Computed values

r²SCAN predicts that crystalline Zr3TiN4 on a-HfO2, interfacial oxygen 2 nm⁻² (remark: a learned potential made the glass; this method failed its lab check) has a Φm,eff of 3.905 eV. r²SCAN gives Mo3In on a-SiO2 (remark: a learned potential made the glass) a Φm,eff of 4.210 eV, a work function of the separated electrode of 4.268 eV and a work of separation W_sep without relaxation of 0.307 J m⁻².